DFT results

rubidium tin tribromide (space group Cmc2₁, #36) by r2SCAN+rVV10 => magnetic moment per formula unit 0.00 μB
Hg5In2Te8 (space group P-4m2) by PBE => net moment 0.00 μB/formula unit
Pb2TiO3 (space group P-3) by r2SCAN+U+rVV10 => magnetic moment 0.00 μB/formula unit
TmRhSi₃ (space group Cmmm, #65) by r2SCAN (remark: 4f moments left out) => total spin moment 0.00 μB/formula unit
NaLuSi₂O₄(OH)₄ (space group P1, #1) by r2SCAN+rVV10 => magnetic moment 0.00 μB per formula unit
Cs₂TiO₂F₂ (space group Imm2, #44) by r2SCAN+rVV10 => M_tot 0.00 μB per formula unit
Zn3CoTaN4 (space group P21/c) by r2SCAN => total spin moment 0.00 μB/formula unit
Ir₃B (space group R-3c, #167) by r2SCAN => net magnetic moment 0.00 μB/formula unit
K₄Cd₆As₅ (space group I4/mmm, #139) by r2SCAN => total spin moment 0.00 μB/formula unit
NbV₃Cr₄Al₄ (space group P-3m1, #164) by PBEsol => total magnetic moment 4.07 μB per formula unit
Tm2MgC (space group R-3m) by r2SCAN (remark: 4f moments left out; the magnetic order is undecided) => total spin moment 0.59 μB/formula unit
Ta₂MoC₃ (space group Immm, #71) by r2SCAN => net magnetic moment per f.u. 0.00 μ_B
TlY₇N₇ (space group P4/mmm, #123) by r2SCAN => net magnetic moment per f.u. 0.00 μ_B
HfTi3Se8 (space group Cmmm) by PBEsol (remark: another spin order may be lower) => magnetic moment 1.27 μB/formula unit
palladium(IV) oxide (space group P6₃mc, #186) by r2SCAN+rVV10 => magnetic moment 0.00 μB/formula unit
Y₂NiO₄ (space group I4/mmm, #139) by GAM => magnetic moment 0.00 μB per formula unit
Ca₄BiBr₅ (space group Cmmm, #65) by r2SCAN+rVV10 => net moment per formula unit 0.00 μB
KLiCo₂Ga₅ (space group I4/mcm, #140) by PBEsol (remark: the magnetic order is undecided) => total spin moment per formula unit 0.68 μB
Rb₂Te₅ (space group Cmcm, #63) by r2SCAN+rVV10 => magnetic moment 0.00 μB per formula unit
ErScBi₂ (space group P-3m1, #164) by r2SCAN+rVV10 (remark: 4f moments left out) => magnetic moment per formula unit 0.00 μB
TlSrLaCuO₅ (space group P4mm, #99) by r2SCAN+U => total magnetic moment per formula unit 0.00 μB
Rh₂CdIn (space group Fm-3m, #225) by r2SCAN => net moment per formula unit 0.00 μB
FeMnS₃ (space group P2₁/m, #11) by HSE06 (remark: other calculations of this phase find no net moment) => magnetic moment per formula unit 5.16 μB
Ni₂Nb₈O₁₅ (space group C2/c, #15) by r2SCAN => magnetic moment 0.00 μB/formula unit